Within HSE06, DyTiO₃Cl in #12 is found to have a volume of the unit cell (Z = 4) of 357.4 Å³.
TbVO₄ in #141 was studied in r2SCAN, where its unit cell volume equals 322.3 Å³, its number of atoms in the cell equals 24 and its volume per atom equals 13.43 Å³.